Simulation summary

## Co₅NiRh₄ (P6̄m2), +1% uniaxial deformation along [112̄0]
PBEsol+DMFT results
electronic specific-heat coefficient γ: 141.0 mJ/(mol K²)

## NiPd₃Sn₄Zr₄ (Fmm2)
PBEsol+DMFT results
electronic specific-heat coefficient γ: 31.20 mJ/(mol K²)

## MnGa3 (P42/mnm)
PBEsol+DMFT results
electronic specific-heat coefficient γ: 16.032 mJ/(mol K²)

## Al₈Mo₂W (C2/m)
PBEsol+DMFT results
electronic specific-heat coefficient γ: 1.42 mJ/(mol K²)

## CCuNb₂S₂ (P3m1), ε_biax = -0.5% in the (112̄0) plane
PBEsol+DMFT results
electronic specific-heat coefficient γ: 4.464 mJ/(mol K²)

## (101̄1) hcp nickel surface (Ni), 3.7 Å thick film
PBEsol+DMFT results
electronic specific-heat coefficient γ: 43.68 mJ/(mol K²)

## Ni₂Ru (P2/m), lattice parameters set to Ni₂Cu values
PBEsol+DMFT results
electronic specific-heat coefficient γ: 12.486 mJ/(mol K²)

## SrCa2LaRh (P4/mmm)
PBEsol+DMFT results
electronic specific-heat coefficient γ: 9.535 mJ/(mol K²)

## AuFe₄Mo (F4̄3m), ε_biax = -1% in the (001) plane
PBEsol+DMFT results
electronic specific-heat coefficient γ: 80.16 mJ/(mol K²)

## MgRh (R3̄m)
PBEsol+DMFT results
electronic specific-heat coefficient γ: 2.434 mJ/(mol K²)

## Ti3AlN (Pm-3m), +1.2% uniaxial strain along [001]
PBEsol+DMFT results
electronic specific-heat coefficient γ: 12.310 mJ/(mol K²)

## (001) Co₄P₂Zr surface (P4₂/mnm), 7.0 Å thick film
PBEsol+DMFT results
electronic specific-heat coefficient γ: 30.751 mJ/(mol K²)

## Al3Ni2 (Immm)
PBEsol+DMFT results
electronic specific-heat coefficient γ: 5.285 mJ/(mol K²)

## (110) CuNi₃ surface (P4/mmm), 5.2 Å thick film
PBEsol+DMFT results
electronic specific-heat coefficient γ: 120.24 mJ/(mol K²)

## FeHfInIr (F4̄3m)
PBEsol+DMFT results
electronic specific-heat coefficient γ: 2.680 mJ/(mol K²)

## Ca₂N₂RhRu (Pmmm)
PBEsol+DMFT results
electronic specific-heat coefficient γ: 9.552 mJ/(mol K²)